Simulation summary

At the r²SCAN level, MgZrN2 (R-3m) shows an electron mass (in the ab plane) of 0.38 m_e and an electron mass (along c) of 0.41 m_e.
At the r²SCAN+U level, the iron molybdenum oxide Fe<sub>2</sub>Mo<sub>3</sub>O<sub>8</sub> (Cmc2<sub>1</sub>, orthorhombic) shows an electron mass (along b) of 7.5 m_e, an electron mass (along a) of 13 m_e and an electron mass (along c) of 21 m_e.
According to r²SCAN, HgNaPO<sub>4</sub> (Cmcm, orthorhombic) has an electron mass (along c) of 0.20 m_e, an electron mass (along b) of 0.56 m_e and an electron mass (along a) of 0.77 m_e.
According to r²SCAN, the cesium lithium mercury fluoride CsLiHgF<sub>4</sub> (P2<sub>1</sub>/m, monoclinic) has an electron mass (at 3° from a) of 0.62 m_e, an electron mass (along b) of 0.63 m_e and an electron mass (at 3° from the normal to the ab plane) of 0.92 m_e.
According to r²SCAN, vlasovite (ZrNa<sub>2</sub>Si<sub>4</sub>O<sub>11</sub>) (C2/c, monoclinic) has an electron mass (at 3° from [101]) of 0.57 m_e, an electron mass (along b) of 0.70 m_e and an electron mass (at 18° from [10−1]) of 0.73 m_e.
According to r²SCAN+U, the thallium copper iron fluoride TlCuFeF<sub>6</sub> (C2, monoclinic) has an electron mass (at 6° from [101]) of 19 m_e and an electron mass (along b) of 43 m_e.
According to r²SCAN, Sm<sub>4</sub>O<sub>4</sub>Se<sub>3</sub> (Amm2, orthorhombic) has an electron mass (along a) of 0.089 m_e, an electron mass (along b) of 1.8 m_e and an electron mass (along c) of 4.0 m_e.
At the r²SCAN level, the actinium silver plutonium oxide Ac<sub>2</sub>AgPuO<sub>8</sub> (P-1, triclinic) shows an electron mass (at 19° from the normal to the ab plane) of 1.0 m_e, an electron mass (at 20° from [1−10]) of 1.8 m_e and an electron mass (at 17° from [110]) of 3.2 m_e.
At the r²SCAN+U level, the cesium calcium nickel fluoride Cs<sub>5</sub>CaNi<sub>4</sub>F<sub>15</sub> (P6<sub>3</sub>/mmc, hexagonal) shows an electron mass (along c) of 34 m_e.
At the r²SCAN level, PbHfSi2O7 (C2) shows an electron mass (at 24° from c) of 0.65 m_e, an electron mass (along b) of 1.3 m_e and an electron mass (at 3° from [101]) of 3.0 m_e.
According to r²SCAN+rVV10, In<sub>2</sub>Li<sub>2</sub>Se<sub>3</sub>S (C2, monoclinic) has an electron mass (at 22° from [10−1]) of 0.26 m_e, an electron mass (along b) of 0.27 m_e and an electron mass (at 23° from [101]) of 0.30 m_e.
At the r²SCAN+rVV10 level, Na<sub>3</sub>P<sub>3</sub>O<sub>9</sub>·6H<sub>2</sub>O (P-1, triclinic) shows an electron mass (at 21° from [110]) of 0.56 m_e, an electron mass (at 18° from [1−11]) of 0.57 m_e and an electron mass (at 22° from [1−1−1]) of 0.59 m_e.